DFT results

| Formula | Symmetry | Functional | ΔHf [eV atom⁻¹] |
|---|---|---|---|
| CrP₄O₁₂ | C2/c, #15 | r²SCAN+U | -2.2 |
| Ni6CrO8 | P-4m2 | r²SCAN+U+rVV10 | -1.3 |